DFT results

Cs<sub>2</sub>KRhF<sub>6</sub> [Fm-3m, no. 225] by MS2 => unit cell volume (Z = 4) 757.6 Å³
Sc<sub>4</sub>BAs<sub>2</sub> [I4/mmm, no. 139] by DFT (PBEsol) => volume of the unit cell (Z = 2) 266.6 Å³
Cs<sub>2</sub>TeN<sub>2</sub> [R-3m, no. 166] by r2SCAN meta-GGA => cell volume (hexagonal axes, 15 atoms) 543.6 Å³
ZnCNi3 [Pm-3m] by AM05 => unit cell volume 51.38 Å³, number of formula units Z 1